[r²SCAN] umbite (K2ZrSi3O9·H2O): electron band mass = 0.64 mₑ
[r2SCAN+rVV10] C12H14I6N2 (P-1): electron band mass = 4.80 mₑ
[GGA-PBEsol] Sc2SbPO6 (R3m, rhombohedral): electron band mass = 1.08 mₑ
[v2-sregTM] AlGa2InSb4 (P-42m, tetragonal): electron band mass = 0.04 mₑ
[r2SCAN+rVV10] H2BrI (Cm, monoclinic): electron band mass = 0.59 mₑ
[N12] Zn2CdMgTe4 (R3m, rhombohedral): electron band mass = 0.09 mₑ
[r2SCAN+rVV10] ErPbTlCl6 (P-31c, trigonal): electron band mass = 1.50 mₑ
[r2SCAN+rVV10] Tl2MnTe2 (Ibam): electron band mass = 0.71 mₑ
[AM05] PbTlKI4 (Cm, monoclinic): electron band mass = 0.39 mₑ
[r2SCAN+U] VSnCrO6 (P42nm, tetragonal): electron band mass = 2.90 mₑ
[r2SCAN+rVV10] Zn2CuF8 (P-1, triclinic): electron band mass = 44.00 mₑ
[r²SCAN] Y2Cr3O12 (Fddd): electron band mass = 1.40 mₑ